Simulation summary

AgInTeS4 [Imma], electrons as charge carriers by HSE06 with spin–orbit coupling -> thermopower at room temperature for a doping level of 1e+18 cm⁻³ -406 μV/K, thermopower at room temperature for a doping level of 1e+19 cm⁻³ -216 μV/K, thermopower at room temperature for a doping level of 1e+20 cm⁻³ -74 μV/K, thermopower at room temperature for a doping level of 1e+21 cm⁻³ -19 μV/K
NaScAs2O7 [C2] by PBEsol -> conduction-band effective mass 0.53 mₑ
LaYP2 [P4/mmm] by HSE12s -> min. optical phonon freq. at Γ (imag. as negative) 102.5 cm^-1
inverse spinel MgFe2O4 [Imma] by vdW-DF3-opt2 (remark: without LO-TO splitting) -> highest optical phonon frequency at Γ 619 cm^-1
Ca2SnTe3 [Immm], +1% uniaxial strain along [010] by r2SCAN -> min. optical phonon freq. at Γ (imag. as negative) -33.37 cm^-1, relative permittivity εr (electronic contribution, averaged over directions) 10.52, mean long-wavelength refractive index 3.243
B1 PbSe by HSE06 (remark: without LO-TO splitting) -> highest optical phonon frequency at Γ 28 cm^-1; vs lab value: zone-centre TO phonon 44 cm⁻¹ (300 K)
CaTaSbO6 [P-31c], at 600 K by r2SCAN -> wavenumber below which vibrational modes carry 50% of the heat current 58 cm^-1, wavenumber below which vibrational modes carry 90% of the heat current 190 cm^-1
LaRhPdGa2(100) surface [P4/nmm], 4.3 Å film by r2SCAN -> vacuum work function 2.71 eV
MgNiCuSn [F-43m] by r2SCAN -> calculated VBM–CBM gap 0.00 eV
CaRuCoO6 [P-31m], on the lattice of SrRuCoO6 by HSE06 -> calculated VBM–CBM gap 0.00 eV
CeRhSi3 [I4mm] by r2SCAN -> number of 3p electrons per silicon atom in filled states 2.6, normalized first moment of the occupied Si 3p projected density of states about EF -3.92 eV
ordered Hg0.25Cd0.75Se [R3m] by PBEsol+D3(BJ) (remark: doubtful: the gap is so narrow that the bands may be crossed or inverted) -> calculated Eg^dir 0.095 eV
Ni2SiO4 [Fd-3m], neutral oxygen-site vacancy, O-rich by r2SCAN+U -> variation of the total magnetic moment 0.0 Bohr magnetons
CoNi3Al4 [Pmmm], +2% biaxial strain in the (100) plane, other dimensions held by LAK -> calculated VBM–CBM gap 0.00 eV
Cd(NH2)I [Pmma] by r2SCAN+rVV10 -> main component Vzz of the EFG tensor at Cd -32.2 ×10²¹ V/m², (Vxx − Vyy)/Vzz at the Cd site 0.06, main component Vzz of the EFG tensor at N 3.30 ×10²¹ V/m², (Vxx − Vyy)/Vzz at the N site 0.75, N quadrupolar coupling constant CQ (absolute value) 1.63 MHz, highest pure quadrupole resonance frequency of nitrogen 1.53 MHz
BaCuV2O7 [Pnma] by r2SCAN+U -> Bader volume averaged over Ba sites 22.9 Å3, Bader volume averaged over Cu sites 10.2 Å3, Bader volume averaged over V sites 7.6 Å3, Bader volume averaged over O sites 15.3 Å3
Ti3Al [P63/mmc] by r2SCAN -> spectral width of the hyperbolic region 0.00 eV, chroma 2, perceptual lightness L* 79, color coordinate a* 1, CIELAB yellow-blue coordinate b* -1, smallest principal plasma frequency ħω_p 1.65 eV
BaB2Se6 [Cmce] by HSE06 -> calculated direct gap Eg^dir 2.71 eV, calculated Eg (with SOC) 2.71 eV
LiPdPt6 [Fm-3m] by r2SCAN -> Pd-4d N(EF) per eV per Pd atom 1.37, Pt-5d N(EF) per eV per Pt atom 1.08
B4AlSb3As2 [Imm2], +1.5% uniaxial strain along [001] by PBEsol -> min. optical phonon freq. at Γ (imag. as negative) 59.71 cm^-1
HfCu2Au2 [R-3m] by r2SCAN -> number of 5d electrons per hafnium atom in filled states 3.2, normalized first moment of the occupied Hf 5d projected density of states about EF -3.04 eV, number of 3d electrons per copper atom in filled states 9.7, normalized first moment of the occupied Cu 3d projected density of states about EF -3.15 eV, number of 5d electrons per gold atom in filled states 9.6, normalized first moment of the occupied Au 5d projected density of states about EF -5.30 eV
K2BaCdAs2 [Pmc21] by r2SCAN+rVV10 -> density-of-states mass of conduction electrons 0.14 mₑ, effective conduction band density of states (300 K) 1.3e+18 per cm³, energy distance from the lowest conduction band to the next 1.12 eV, hole effective mass 1.0 mₑ, hole density-of-states effective mass 1.6 mₑ, effective valence band density of states (300 K) 5e+19 per cm³
Pb5HgSe6 [C2/m] by LDA (remark: doubtful: it includes the strain energy of another functional's geometry) -> heat of formation -0.42 eV atom⁻¹
6H-ZnS, copper atom occupying a zinc lattice site, site 2b at 1/3 2/3 0.83 by r2SCAN with HSE06 band edges (remark: further charges may be stable) -> zero-phonon line for electron capture in charge state 0 2.23 eV, reorganisation energy λ for electron capture by a centre of charge 0 0.23 eV, average phonon energy ⟨ħω⟩ for electron trapping at a defect of charge 0 32 meV, lower bound on the HR factor for electron capture at charge 0 7.2, classical nonradiative multiphonon (NMP) barrier for electron capture in charge state 0 4.31 eV, emission peak energy for radiative electron capture in charge state 0 2.00 eV